DFT results

Formula  Space group  Case  Functional  Result
Cu2ZnSiSe2S2  Fmm2  -  DFT-r2SCAN  vibrational Helmholtz free energy at 50 K 37 meV/atom; vibrational Helmholtz free energy at 100 K 34 meV/atom; vibrational Helmholtz free energy at 200 K 16 meV/atom; vibrational Helmholtz free energy at 298 K -12 meV/atom; vibrational Helmholtz free energy at 600 K -138 meV/atom; vibrational Helmholtz free energy at 1000 K -365 meV/atom
YAuPb  P63/mmc  on the lattice of YCuPb  r²SCAN+rVV10  calculated energy gap 0.0 eV
ordered In0.5Ga0.5As0.75P0.25  C2  -  DFT-HSE06  calculated energy gap 1.0 eV
ordered CdSe0.25S0.75  Pmn2_1  p-type carriers  HSE06 + SOC  Seebeck coefficient α for a doping density of 1e+18/cm³ at 900 K 710 μV/K; Seebeck coefficient α for a doping density of 1e+19/cm³ at 900 K 512 μV/K; Seebeck coefficient α for a doping density of 1e+20/cm³ at 900 K 317 μV/K; Seebeck coefficient α for a doping density of 1e+21/cm³ at 900 K 143 μV/K
Y4AuZn  P4/mmm  +2.4% biaxial strain in the (001) plane  MACE-MPA-0 (machine-learned potential)  ΔE vs. the undeformed cell 6.998 meV/atom; average in-plane normal stress (+ tensile, − compressive) 1.702 GPa
RbLi(NH2)2  Pnma  -  r²SCAN+rVV10  elastic stiffness C44 16.6 GPa; elastic stiffness C55 20.6 GPa; elastic stiffness C66 14.2 GPa
SrGeO2(OH)2  Fdd2  -  HSE06 with spin-orbit coupling where it matters, over all directions  electron effective mass m* 0.44 mₑ
Na2YSbSe4  P2/m  -  r²SCAN+rVV10  hole effective mass at 9 degrees from the crystallographic a direction 0.22 mₑ; effective hole mass along a direction tilted 9° from the normal to the a–b plane 1.1 mₑ; b-axis hole mass mh,b 1.2 mₑ